| Crystal | Symmetry | Case | Theory | Result |
|---|---|---|---|---|
| CaMgGeO4 olivine | - | - | DFT (r2SCAN) | a-axis CTE at room temperature 10.3 ppm/°C; linear thermal expansion coefficient α_b at room temperature 11.1 ppm/°C; α_c(300 K) 6.6 ppm/°C |
| ScIrGa2 | Cmcm, #63 | +3% uniaxial strain along [010] | DFT (r2SCAN) | minimum optical phonon frequency ω_min at the Γ point (imaginary modes negative) 60.95 cm-1 |